formula; space group; theory; result
trigonal NaMgNpCl6; P-31c, trigonal; r²SCAN+U; site-projected magnetic moment of Np 3.71 μB
Am(BF4)3; P63/m; DFT (r2SCAN); site-projected magnetic moment of Am 5.52 μB
monoclinic NpH3F9; Cc, monoclinic; r²SCAN+rVV10; site-projected magnetic moment of Np 0.97 μB
monoclinic KLiRu2O8; C2/m, monoclinic; DFT (r2SCAN); site-projected magnetic moment of Ru 0.39 μB
rhombohedral Am6TeO12; R-3, rhombohedral; DFT (r2SCAN); site-projected magnetic moment of Am 5.32 μB
CsCoCrCl6; C2; r²SCAN+U+rVV10; "site-projected magnetic moment of Co 2.66 μB; site-projected magnetic moment of Cr -2.74 μB"
C30H24CoN4O8; P-1; r²SCAN+rVV10; site-projected magnetic moment of Co 2.60 μB
monoclinic Hg2MnTi2S6; C2/m, monoclinic; r²SCAN+rVV10; "site-projected magnetic moment of Mn 2.88 μB; site-projected magnetic moment of Ti -0.08 μB"
TiNi5Pt6; Cmmm; DFT (r2SCAN); site-projected magnetic moment of Ti -0.19 μB
orthorhombic La2Ni9Al; Cmmm, orthorhombic; DFT (r2SCAN); site-projected magnetic moment of La -0.04 μB
Ti3Mn3SiAs2; P-62m; DFT (r2SCAN); "site-projected magnetic moment of Ti -0.55 μB; site-projected magnetic moment of Mn 3.17 μB; site-projected magnetic moment of Si -0.05 μB"
YSc2Ga2; P4/mbm; DFT (r2SCAN); site-projected magnetic moment of Y 0.10 μB